First-principles data

When NaCo2AuO4 [P-3m1, no. 164] is calculated with r²SCAN+U, the unit cell volume (8 atoms) is 81.12 Å³ and the volume per atom is 10.14 Å³. We ran r²SCAN on PbHg3TeSe3 [Cm, no. 8] and found that its cell volume V is 493.8 Å³ and its number of formula units Z is 2. We ran r²SCAN on V3Mo2Ru [Cmmm, no. 65] and found that its conventional cell volume is 335.0 Å³ and its number of atoms in the cell is 24. When Ti6TaMoCu4 [I4/mmm, no. 139] is calculated with r²SCAN, the cell volume is 362.1 Å³ and the number of atoms in the cell is 24. When Y8RhGe3Te4 [R-3m, no. 166] is calculated with r²SCAN+rVV10, the unit cell volume (hexagonal axes, 48 atoms) is 1299 Å³. We ran r²SCAN+rVV10 on CdBi2 [I4122, no. 98] and found that its unit-cell volume is 407.6 Å³ and its number of atoms in the cell is 12. When Ti2MnIr2PdAl2 [P-4m2] is calculated with r²SCAN, the cell volume V is 111.2 Å³ and the number of atoms in the cell is 8. When Pb5SeTe4 [R-3m] is calculated with MACE-MPA-0 (machine-learned potential), the unit cell volume (hexagonal axes, 30 atoms) is 1030 Å³. When TiNb2B6 [R-3m, no. 166] is calculated with HSE, the cell volume V (hexagonal axes) is 239.8 Å³ and the number of atoms in the cell is 27. When W2Mo2SSe7 [Cm, no. 8] is calculated with PBE+D3(BJ), the unit cell volume (24 atoms) is 467.9 Å³. When BeV2O6 [Ama2, no. 40] is calculated with r²SCAN+U, the volume of the conventional unit cell is 525.2 Å³ and the number of formula units Z is 4. When NbO2 [C2/m, no. 12] is calculated with r²SCAN, the volume of the unit cell is 324.6 Å³ and the number of atoms in the cell is 24. We ran MACE-MPA-0 (machine-learned potential) on CdZn5O6 [P31m, no. 157] and found that its volume of the conventional unit cell is 156.9 Å³ and its number of atoms in the cell is 12. When hcp Li is calculated with GGA-PBE, the unit-cell volume (2 atoms) is 40.26 Å³. We ran GGA-PBEsol on Ga8P7As [Cm, no. 8] and found that its unit-cell volume is 655.8 Å³ and its number of formula units Z is 2. When CsKAgInCl6 [F-43m, no. 216] is calculated with PET-OMAD-S (machine-learned potential), the unit-cell volume (40 atoms) is 1101 Å³ and the volume per atom is 27.53 Å³.